Simulation summary

Sr2CeHgS5 in Cmc21 / r2SCAN+rVV10 / volume of the conventional unit cell: 886.7 Å³ / number of atoms in the cell: 36
Pt<sub>2</sub>SnSb<sub>2</sub>Te in P2<sub>1</sub> / r2SCAN+rVV10 / unit-cell volume (12 atoms): 274.1 Å³ / volume per atom: 22.84 Å³
Ca<sub>2</sub>O<sub>2</sub>Cl<sub>3</sub> in C2/m / r2SCAN / cell volume V: 305.9 Å³ / number of atoms in the cell: 14
TlAlSiTe<sub>4</sub> in I222 / r2SCAN+rVV10 / unit-cell volume: 473.8 Å³ / number of formula units Z: 2
Cr2ReO6 in P42/mnm / r2SCAN+U / volume of the conventional unit cell (18 atoms): 184.9 Å³
Cu<sub>2</sub>CaGeS<sub>2</sub>Se<sub>2</sub> in C2 / r2SCAN / cell volume (16 atoms): 353.3 Å³
h-MgO in P63/mmc / LDA / unit cell volume: 42.82 Å³ / number of atoms in the cell: 4
SiSe in F222 / r2SCAN+rVV10 / cell volume V (Z = 144): 7177 Å³ / volume per atom: 24.92 Å³
Cs<sub>4</sub>Cu<sub>4</sub>Te<sub>3</sub>Se in Cm / r2SCAN / unit-cell volume: 985.5 Å³ / number of formula units Z: 2 / volume per atom: 41.06 Å³
Mg<sub>2</sub>WO<sub>5</sub> in Cmcm / HSE06 / unit cell volume (Z = 4): 383.0 Å³
BaSc<sub>3</sub>Te<sub>6</sub> in C2/m / r2SCAN / unit-cell volume (Z = 2): 736.0 Å³ / volume per atom: 36.80 Å³
ordered Mg<sub>0.75</sub>Zn<sub>0.25</sub>Se<sub>0.25</sub>Te<sub>0.75</sub> in Pm / MACE-MPA-0 (machine-learned potential) / unit cell volume (8 atoms): 251.6 Å³
CsFeCu3As2 in P-3m1 / r2SCAN+rVV10 / unit-cell volume: 268.7 Å³ / number of formula units Z: 2
ordered Ba<sub>0.2</sub>Ca<sub>0.8</sub>Te<sub>0.6</sub>Se<sub>0.4</sub> in Cm / r2SCAN / volume of the unit cell (20 atoms): 640.9 Å³
MnCo<sub>2</sub>Ga<sub>8</sub> in Cmmm / r2SCAN / volume of the unit cell (22 atoms): 356.2 Å³
SrCdAs<sub>2</sub> in Pnma / r2SCAN+rVV10 / unit cell volume: 398.4 Å³ / number of formula units Z: 4
ZrTiW<sub>2</sub>C<sub>3</sub> in Cm / PBEsol / conventional cell volume: 166.8 Å³ / number of atoms in the cell: 14
Li<sub>3</sub>In<sub>2</sub>Se<sub>4</sub>F in Cmc2<sub>1</sub> / r2SCAN / unit cell volume (Z = 16): 3682 Å³ / volume per atom: 23.01 Å³
AlNb<sub>2</sub>MoW<sub>2</sub> in C2/m / PET-MAD-S 1.6 (machine-learned potential) / cell volume V: 390.9 Å³ / number of formula units Z: 4 / volume per atom: 16.29 Å³
Li<sub>2</sub>MoCo<sub>3</sub>O<sub>8</sub> in Cc / PBE+U / unit cell volume: 532.6 Å³ / number of formula units Z: 4
Hf<sub>6</sub>PtSn in P-3 / PBEsol / conventional cell volume: 477.1 Å³ / number of atoms in the cell: 24
Pb4S3Se in Pmmm / PBEsol / volume of the unit cell: 211.3 Å³ / number of formula units Z: 1
NaCaAsO<sub>4</sub> in Pnma / r2SCAN / unit-cell volume: 397.9 Å³ / number of formula units Z: 4
HfZr<sub>3</sub>C<sub>2</sub> in Amm2 / r2SCAN / cell volume: 203.9 Å³ / number of formula units Z: 2 / volume per atom: 16.99 Å³